| formula | space group | theory | electronic heat capacity coefficient γ [mJ/(mol K²)] |
|---|---|---|---|
| FeZn | Pm-3m | PBEsol+DMFT | 65.66 |